| Compound | Symmetry | Method | Result |
|---|---|---|---|
| rhombohedral Ba1 Mg2 Zn9 | R-3m, No. 166 | r2SCAN meta-GGA | width of the energy range where the principal components of Re ε differ in sign 0.00 eV; ⟨ε_2^inter⟩ (800–2500 nm) 65 |
| orthorhombic Ca2 Ir2 Pt1 | Immm, No. 71 | r2SCAN meta-GGA | C44 30.9 GPa; C55 17.9 GPa; C66 56.3 GPa |
| hcp rhenium | P6_3/mmc, No. 194 | r2SCAN meta-GGA | mean Bader charge on rhenium atoms 0.00 e |
| rhombohedral Ba1 F2 H1 Mn1 O2 P1 Sm2 | R3m, No. 160 | r2SCAN meta-GGA | mean atomic volume 16.6 Å³ per atom |